Computed values

triclinic Cs₂Cu₃NiF₁₀ (cesium copper nickel fluoride) in P1̄, triclinic was studied in r2SCAN+U, where its magnetic moment per formula unit equals 1.00 μB.

Within r2SCAN+rVV10, tetragonal La₂ScSb₂ (lanthanum scandium antimonide) in P4/mbm, tetragonal is found to have a magnetic moment per formula unit of 0.8 μB.

FeGe2 in I4/mcm was studied in PBEsol (remark: other calculations of this phase find no net moment), where its magnetic moment per formula unit equals 1.06 μB.

Within r2SCAN, hexagonal La₂Cr₂B₃ (lanthanum chromium boride) in P6/mmm, hexagonal is found to have a magnetic moment per formula unit of 1.62 μB.

Within r2SCAN+D4, rhombohedral cobalt titanium trioxide in R3̄, rhombohedral (remark: in its own antiferromagnetic order) is found to have a magnetic moment per formula unit of 0.00 μB.

Within HSE06, Co2NiPt3Cu6 in C2/m (remark: another spin order may be lower) is found to have a magnetic moment per formula unit of 4.99 μB.

BeGeN2 in Pmc21 was studied in HSE06, where its magnetic moment per formula unit equals 0.00 μB.

Within r2SCAN, tetragonal Yb₂SnGe₂ (ytterbium tin germanide) in P4/mbm, tetragonal is found to have a magnetic moment per formula unit of 0.00 μB.

orthorhombic Tl₂Cu₂SnS₄ (thallium copper tin sulfide) in Ibam, orthorhombic was studied in r2SCAN+rVV10, where its magnetic moment per formula unit equals 0.00 μB.

Within r2SCAN, cubic Rh-Ta-Ga compound Rh₂TaGa in Fm3̄m, cubic (remark: the magnetic order is undecided) is found to have a magnetic moment per formula unit of 0.6 μB.

SrCa2N2 in P-3m1 was studied in r2SCANh, where its magnetic moment per formula unit equals 0.00 μB.

α-Sr2VO4 in I4/mmm was studied in HSE06, where its magnetic moment per formula unit equals 1.00 μB.

T1-pentamolybdenum trisilicide was studied in MS2, where its magnetic moment per formula unit equals 0.00 μB.

RbTaO3 in R3m was studied in r2SCAN, where its magnetic moment per formula unit equals 0.00 μB.

rhombohedral Mg₂HfZrN₄ (magnesium hafnium zirconium nitride) in R3̄m, rhombohedral was studied in r2SCAN, where its magnetic moment per formula unit equals 0.00 μB.

LaTiSbO6 in P2/m was studied in r2SCAN, where its magnetic moment per formula unit equals 0.00 μB.

Within revTPSS, MnNi4 in Cmmm is found to have a magnetic moment per formula unit of 5.81 μB.

rhombohedral YZr₃N₄ (yttrium zirconium nitride) in R3̄m, rhombohedral was studied in r2SCAN, where its magnetic moment per formula unit equals 0.00 μB.

orthorhombic Sc₄FeSe (scandium iron selenide) in Pnma, orthorhombic was studied in r2SCAN, where its magnetic moment per formula unit equals 0.00 μB.

infinite-layer CoCaO₂ in P4/mmm, tetragonal was studied in r2SCAN (remark: another spin order may be lower), where its magnetic moment per formula unit equals 2.09 μB.

Within r2SCAN+U+rVV10, orthorhombic PtVF₈ (platinum vanadium fluoride) in Pmna, orthorhombic is found to have a magnetic moment per formula unit of 0.00 μB.

tetragonal Ag₂MnSnS₄ (silver manganese tin sulfide) in I4̄, tetragonal was studied in LDA, where its magnetic moment per formula unit equals 0.00 μB.

Within r2SCAN+rVV10, orthorhombic Mn₃AlAs₃ (manganese aluminum arsenide) in Pnma, orthorhombic is found to have a magnetic moment per formula unit of 0.00 μB.

Within PW91, L21 Co₂MnGe is found to have a magnetic moment per formula unit of 5.00 μB.